r2SCAN+rVV10 with HSE06 band edges predicts that MoZnTeO$_6$ [P2$_1$2$_1$2] has a p-type Fermi-level pinning energy relative to the valence band maximum of 1.34 eV and an n-type doping limit (E$_{CBM}$ − E$_F$) of 0.81 eV. r2SCAN with HSE06 band edges gives BeAg2SiS4 [I-4] a p-type Fermi-level pinning energy relative to the valence band maximum of 0.20 eV and an n-type doping limit (E$_{CBM}$ − E$_F$) of 1.69 eV. r2SCAN with HSE06 band edges gives YBiP$_2$O$_8$ [I$\bar{4}$m2] a p-type Fermi-level pinning energy relative to the valence band maximum of 0.76 eV and an n-type doping limit (E$_{CBM}$ − E$_F$) of 2.50 eV. r2SCAN+rVV10 with HSE06 band edges gives ordered CuAlTe$_{1.5}$S$_{0.5}$ [C2] a p-type Fermi-level pinning energy relative to the valence band maximum of -0.15 eV and an n-type doping limit (E$_{CBM}$ − E$_F$) of 1.14 eV. r2SCAN with HSE06 band edges predicts that wolframite-type InVO4 [P2/c] has a p-type Fermi-level pinning energy relative to the valence band maximum of 1.70 eV and an n-type doping limit (E$_{CBM}$ − E$_F$) of -0.15 eV. r2SCAN with HSE06 band edges predicts that In$_2$CaP$_2$ [P6$_3$/mmc] has a p-type Fermi-level pinning energy relative to the valence band maximum of -1.15 eV and an n-type doping limit (E$_{CBM}$ − E$_F$) of 0.00 eV. r2SCAN with HSE06 band edges gives MoTeO6 [R-3] (remark: only lower bounds) a p-type Fermi-level pinning energy relative to the valence band maximum of 1.95 eV and an n-type doping limit (E$_{CBM}$ − E$_F$) of 0.34 eV. r2SCAN with HSE06 band edges gives 4M-YSeF a p-type Fermi-level pinning energy relative to the valence band maximum of 1.52 eV and an n-type doping limit (E$_{CBM}$ − E$_F$) of -0.25 eV. r2SCAN with HSE06 band edges predicts that Ga5P3Se3 [Pmm2] has a p-type Fermi-level pinning energy relative to the valence band maximum of -0.12 eV and an n-type doping limit (E$_{CBM}$ − E$_F$) of 0.22 eV. r2SCAN+rVV10 with HSE06 band edges predicts that InGa2Sb3 [Cc] has a p-type Fermi-level pinning energy relative to the valence band maximum of -0.85 eV and an n-type doping limit (E$_{CBM}$ − E$_F$) of -0.34 eV. r2SCAN+rVV10 with HSE06 band edges predicts that AlK$_3$As$_2$ [P$\bar{1}$] has a p-type Fermi-level pinning energy relative to the valence band maximum of -0.22 eV and an n-type doping limit (E$_{CBM}$ − E$_F$) of -0.05 eV. r2SCAN with HSE06 band edges predicts that Zn2Sn2As3N [C2] has a p-type Fermi-level pinning energy relative to the valence band maximum of -0.09 eV and an n-type doping limit (E$_{CBM}$ − E$_F$) of -0.49 eV. r2SCAN+rVV10 with HSE06 band edges predicts that SrBa$_2$As$_4$ [Fdd2] has a p-type Fermi-level pinning energy relative to the valence band maximum of -0.15 eV and an n-type doping limit (E$_{CBM}$ − E$_F$) of -0.45 eV. r2SCAN with HSE06 band edges gives olivine-type SnMg$_2$S$_4$ a p-type Fermi-level pinning energy relative to the valence band maximum of 0.93 eV and an n-type doping limit (E$_{CBM}$ − E$_F$) of 0.57 eV.